Computed values

We ran r²SCAN on SmNiB4 (space group Pbam) and found that its unit-cell volume (24 atoms) is 240.5 Å³ and its volume per atom is 10.02 Å³.
We ran PBE on LaNiBN (space group P4/nmm) and found that its unit-cell volume (8 atoms) is 105.0 Å³ and its volume per atom is 13.13 Å³.
When sulvanite-type copper tantalum telluride is calculated with r²SCAN+rVV10, the unit-cell volume is 205.7 Å³ and the number of formula units Z is 1.
We ran PBEsol on NaDyTi2O6 (space group R3) and found that its unit-cell volume (hexagonal axes) is 333.9 Å³, its number of formula units Z is 3 and its volume per atom is 11.13 Å³.
When YSc4InN6 (space group P3m1) is calculated with PBEsol, the unit-cell volume (12 atoms) is 142.7 Å³ and the volume per atom is 11.89 Å³.
We ran rev-vdW-DF2 on β-gold monoselenide (space group C2/m) and found that its unit-cell volume (8 atoms) is 187.0 Å³.
When Nb2CrRu (space group P4/mmm) is calculated with r²SCAN, the unit-cell volume (4 atoms) is 60.80 Å³.
When Co2PdPt (space group P-6m2) is calculated with r²SCAN, the unit-cell volume is 52.92 Å³ and the number of formula units Z is 1.
When NaVO2 (space group C2/m) is calculated with PET-OMat-S (machine-learned potential), the unit-cell volume (8 atoms) is 88.59 Å³.
When CaF2-type platinum dialuminide is calculated with LDA, the unit-cell volume (12 atoms) is 202.7 Å³.
We ran r²SCAN on CeRhAuSi (space group Cmcm) and found that its unit-cell volume is 316.5 Å³ and its number of formula units Z is 4.
We ran r²SCAN on Rb3TmO3 (space group C2/m) and found that its unit-cell volume is 654.6 Å³ and its number of atoms in the cell is 28.
We ran PBE on Cd3MgS3Se (space group P3m1) and found that its unit-cell volume is 210.2 Å³ and its number of formula units Z is 1.
When NaClO2 (space group C2/c) is calculated with r²SCAN+rVV10, the unit-cell volume is 227.2 Å³, the number of atoms in the cell is 16 and the volume per atom is 14.20 Å³.
We ran r²SCAN on Os (space group P63/mmc) and found that its unit-cell volume is 28.03 Å³ and its number of atoms in the cell is 2.
We ran LDA on Ba2GaNbO6 (space group P4/mmm) and found that its unit-cell volume is 128.3 Å³, its number of formula units Z is 1 and its volume per atom is 12.83 Å³.
We ran PBEsol on In4La2PtLi (space group Pm) and found that its unit-cell volume is 187.0 Å³ and its number of atoms in the cell is 8.
We ran PBE on Cu2PbGeO4 (space group P-3m1) and found that its unit-cell volume is 122.5 Å³ and its number of atoms in the cell is 8.
When MnFe2Ni9 (space group P4/mmm) is calculated with PBEsol, the unit-cell volume is 128.2 Å³ and the number of formula units Z is 1.
We ran r²SCAN+U on Li3NiFe4O8 (space group P-4m2) and found that its unit-cell volume (Z = 1) is 144.8 Å³ and its volume per atom is 9.050 Å³.
We ran HSEsol on In4Al2NSb2As3 (space group Pm) and found that its unit-cell volume is 303.9 Å³, its number of atoms in the cell is 12 and its volume per atom is 25.32 Å³.
We ran LDA on Hf6WSi (space group Pm-3) and found that its unit-cell volume is 148.8 Å³ and its number of formula units Z is 1.
When Sc4CPb2 (space group I4/mmm) is calculated with HSE06, the unit-cell volume is 301.1 Å³, the number of formula units Z is 2 and the volume per atom is 21.51 Å³.
We ran r²SCAN on SbB3P2As2 (space group P3m1) and found that its unit-cell volume is 126.8 Å³, its number of atoms in the cell is 8 and its volume per atom is 15.86 Å³.
When trizinc bis(orthophosphate) (Zn3(PO4)2) (space group P2_1/c) is calculated with r²SCAN, the unit-cell volume is 291.2 Å³, the number of atoms in the cell is 26 and the volume per atom is 11.20 Å³.
When AgMnSbO4F2 (space group P-1) is calculated with r²SCAN+U+rVV10, the unit-cell volume is 846.7 Å³ and the number of atoms in the cell is 72.
We ran r²SCAN on K7NaSc8Cl16F16 (space group Fmm2) and found that its unit-cell volume (192 atoms) is 4245 Å³.
When LiCaH3 (space group Pm-3m) is calculated with r²SCAN, the unit-cell volume (Z = 1) is 47.03 Å³.
When Y2CTe (space group P6_3/mmc) is calculated with r²SCAN, the unit-cell volume (8 atoms) is 179.6 Å³ and the volume per atom is 22.45 Å³.
We ran PET-OMat-S (machine-learned potential) on Hg2STe (space group P3m1) and found that its unit-cell volume is 382.2 Å³ and its number of atoms in the cell is 12.
When Sn2Ge2O7 (space group C2) is calculated with r²SCAN, the unit-cell volume is 287.8 Å³ and the number of atoms in the cell is 22.
When Mo3SnS8 (space group Imm2) is calculated with rev-vdW-DF2, the unit-cell volume is 461.3 Å³ and the number of formula units Z is 2.